DFT results

We ran MACE-MPA-0 (machine-learned potential) on Ti2N2O in #36 and found that its unit-cell volume is 337.1 Å³ and its number of formula units Z is 4. We ran PET-OMAD-S (machine-learned potential) on RhTi3 in #223 and found that its unit-cell volume (Z = 2) is 121.7 Å³.